Computed values

At the r²SCAN level, monoclinic Pd2Sc3Si4 (C2/m, #12) shows a worst-axis resistivity scaling figure of merit ρ0 × λ of 42.5 ×10⁻¹⁶ Ω m².